When Rb2LiAgPo2 (space group P-4m2) is calculated with r²SCAN+rVV10, the unit-cell volume (Z = 1) is 205.4 Å³.
When LiAgGeS3 (space group P21) is calculated with PET-OMat-S (machine-learned potential), the unit-cell volume is 262.0 Å³ and the number of formula units Z is 2.
When monoclinic TaHfSi3Ge (space group #8) is calculated with r2SCAN, the unit-cell volume (24 atoms) is 381.9 Å³ and the volume per atom is 15.91 Å³.
When 1T-TiSe2 (space group P-3m1) is calculated with rev-vdW-DF2, the unit-cell volume (3 atoms) is 64.19 Å³.
When orthorhombic V2Ta3C5 (space group #71) is calculated with PBEsol, the unit-cell volume (Z = 2) is 203.6 Å³.
When hexagonal BiInLiCl (space group #187) is calculated with PET-MAD-S 1.6 (machine-learned potential), the unit-cell volume (Z = 1) is 131.8 Å³.
When TiSn2 (space group Fddd) is calculated with r2SCAN, the unit-cell volume (Z = 16) is 1077 Å³ and the volume per atom is 22.44 Å³.
We ran PBEsol on tetragonal Pt6MoMg (space group #123) and found that its unit-cell volume is 119.9 Å³ and its number of atoms in the cell is 8.
When hexagonal PdIrLi2 (space group #187) is calculated with r2SCAN, the unit-cell volume (4 atoms) is 53.52 Å³ and the volume per atom is 13.38 Å³.
We ran r²SCAN+rVV10 on hexagonal Zn3O5C (space group #194) and found that its unit-cell volume (Z = 2) is 205.4 Å³.
We ran PET-OMat-S (machine-learned potential) on trigonal Hf2YN3 (space group #164) and found that its unit-cell volume is 74.94 Å³, its number of atoms in the cell is 6 and its volume per atom is 12.49 Å³.
When orthorhombic Zn4AuPtLa2 (space group #38) is calculated with r2SCAN, the unit-cell volume (Z = 2) is 322.6 Å³ and the volume per atom is 20.16 Å³.
When 24R-SiC (space group R3m) is calculated with PET-OMat-S (machine-learned potential), the unit-cell volume (hexagonal axes, 48 atoms) is 503.2 Å³ and the volume per atom is 10.48 Å³.
We ran PBE on Ba4BiAs (space group P4/nmm) and found that its unit-cell volume (Z = 2) is 505.9 Å³ and its volume per atom is 42.16 Å³.
When monoclinic RhRu5Ta6 (space group #12) is calculated with PET-OMAD-S (machine-learned potential), the unit-cell volume (24 atoms) is 371.7 Å³.
We ran PET-MAD-S 1.6 (machine-learned potential) on rhombohedral LaMgNS (space group #160) and found that its unit-cell volume (hexagonal axes, Z = 3) is 218.2 Å³ and its volume per atom is 18.19 Å³.